Simulation summary

At the DFT (PBEsol) level, Bi2ScAlO6 in R3 shows a unit cell volume (hexagonal axes, 30 atoms) of 367.3 Å³.

According to DFT (r2SCAN), BaGaAlS₄ in P4/nbm, no. 125 has a conventional cell volume of 363.5 Å³ and a number of formula units Z of 2.

According to DFT (PBEsol), LaAuSb₂ in P4/nmm, no. 129 has a volume of the unit cell of 202.4 Å³, a number of formula units Z of 2 and a volume per atom of 25.31 Å³.

At the PET-OMAD-S (machine-learned potential) level, ZrPd₃Te₂Se₆ in P1, no. 1 shows a volume of the conventional unit cell (Z = 1) of 260.6 Å³ and a volume per atom of 21.72 Å³.

At the DFT (r2SCAN) level, Sc6Sn2C in Fm-3m shows a unit-cell volume of 741.8 Å³ and a number of formula units Z of 4.

At the DFT (r2SCAN) level, RhPd₂Sb₆ in P-31m, no. 162 shows a volume of the conventional unit cell of 211.3 Å³, a number of atoms in the cell of 9 and a volume per atom of 23.48 Å³.

At the DFT (r2SCAN) level, CaZnLaAg in P4mm shows a unit cell volume of 103.8 Å³ and a number of atoms in the cell of 4.

At the DFT (PBEsol) level, BaMoF₅ in C2/c, no. 15 shows a cell volume of 531.2 Å³ and a number of atoms in the cell of 28.

According to MACE-MPA-0 (machine-learned potential), HfSn₃O₈ in P2/m, no. 10 has a cell volume V (Z = 1) of 151.1 Å³ and a volume per atom of 12.59 Å³.

According to r²SCAN+rVV10, CsCdBr3 in P63/mmc has a unit cell volume (10 atoms) of 336.2 Å³.

According to optB88-vdW, Cu2GeO3 in Cc has a cell volume V (24 atoms) of 306.3 Å³.

At the PET-OMat-S (machine-learned potential) level, Cd₂SeS in P-4m2, no. 115 shows a unit cell volume of 111.9 Å³, a number of formula units Z of 1 and a volume per atom of 27.97 Å³.

According to DFT (r2SCAN), CuAl2-type dimolybdenum boride has a volume of the conventional unit cell of 145.7 Å³ and a number of atoms in the cell of 12.

At the DFT (PBEsol) level, ZnGeAl in P4mm, no. 99 shows a cell volume V of 52.25 Å³ and a number of atoms in the cell of 3.

According to r²SCAN+D3(BJ), xenon in Fm-3m, no. 225 has a cell volume of 244.9 Å³ and a number of atoms in the cell of 4.

At the DFT (r2SCAN) level, SrMoO3 in C2/c shows a cell volume V of 770.4 Å³ and a number of formula units Z of 12.

At the DFT (PBEsol) level, CoFe in Pmm2, no. 25 shows a unit cell volume of 87.44 Å³ and a number of formula units Z of 4.

At the AM05 level, Mg2CdBN3 in P63/mmc shows a volume of the conventional unit cell of 194.3 Å³ and a number of formula units Z of 2.

According to DFT (r2SCAN), WH2 in Fm-3m has a unit cell volume of 84.72 Å³, a number of atoms in the cell of 12 and a volume per atom of 7.060 Å³.

At the DFT (PBE) level, beta-brass (CuZn) in Pm-3m shows a conventional cell volume of 26.15 Å³ and a number of atoms in the cell of 2.

According to DFT (PBEsol), FrCdCl3 in Pm-3m has a unit-cell volume (5 atoms) of 142.9 Å³.

According to PET-MAD-S 1.6 (machine-learned potential), Sr₃NF₃ in P2₁/m, no. 11 has a unit-cell volume of 261.2 Å³ and a number of formula units Z of 2.

According to DFT-LDA, SnPbSi2O8 in C2/m has a unit cell volume of 242.2 Å³ and a number of atoms in the cell of 24.

According to PET-OMat-S (machine-learned potential), In₃Ga₂Al₂P₇ in R3m, no. 160 has a unit cell volume (hexagonal axes, 42 atoms) of 973.5 Å³.

According to SevenNet-0 (machine-learned potential), Sc2AlBiO6 in R3 has a conventional cell volume (hexagonal axes, Z = 3) of 364.3 Å³.

At the DFT (PBE) level, Ga₅P₂Bi₃ in Imm2, no. 44 shows a unit-cell volume of 555.9 Å³ and a number of atoms in the cell of 20.

According to PET-OMAD-S (machine-learned potential), GeSc₂Se₃S in Imm2, no. 44 has a conventional cell volume (14 atoms) of 309.1 Å³.

At the DFT (r2SCAN) level, LiAlP₂S₆ in Fdd2, no. 43 shows a volume of the conventional unit cell (Z = 8) of 1750 Å³.

According to DFT-LDA, Cs₃TaO₈ in I-42m, no. 121 has a unit cell volume of 412.9 Å³, a number of formula units Z of 2 and a volume per atom of 17.20 Å³.

According to MACE-MPA-0+D3(BJ) (machine-learned potential), 1T-HfSe2 in P-3m1 has a unit cell volume (Z = 1) of 71.74 Å³.

At the DFT (PBEsol) level, MoGeO4 in I41md shows a cell volume V of 249.5 Å³ and a number of atoms in the cell of 24.

At the DFT (PBEsol) level, In2Ni in I4/mcm shows a unit cell volume of 216.8 Å³ and a number of formula units Z of 4.